Simulation summary

La3Al2B3O12 (Ia-3d) by r2SCAN meta-GGA -> net moment per formula unit 0.00 μB
La2NS (Fd-3m) by r2SCAN meta-GGA -> total spin moment per formula unit 0.00 μB